Computed values

Q: What does GGA-PBEsol give for Cu9Li2Pd (space group P-3m1)?
A: The volume of the unit cell (Z = 1) is 140.8 Å³ and the volume per atom is 11.73 Å³.

Task: estimate the GGA-PBEsol result for matlockite (ClFPb) (space group P4/nmm).
Answer: conventional cell volume (Z = 2) 118.5 Å³

Task: estimate the r2SCAN+D3(BJ) result for Ti2HfMoC4 (space group C2/m).
Answer: conventional cell volume 169.4 Å³ and number of atoms in the cell 16

Task: estimate the r²SCAN result for AlGa2In2N5 (space group R3m).
Answer: volume of the unit cell (hexagonal axes) 384.4 Å³ and number of atoms in the cell 30

Task: estimate the PET-OMat-S (machine-learned potential) result for CNV2 (space group P4/mmm).
Answer: cell volume V 35.55 Å³ and number of atoms in the cell 4

Q: What does r²SCAN give for BGa2N3 (space group R3)?
A: The unit cell volume (hexagonal axes, Z = 6) is 339.0 Å³.

Task: estimate the GGA-PBEsol result for BaSn5 (space group P6/mmm).
Answer: unit cell volume 173.9 Å³ and number of atoms in the cell 6

Task: estimate the r²SCAN result for SiTa4 (space group Cmcm).
Answer: unit cell volume 346.0 Å³ and number of formula units Z 4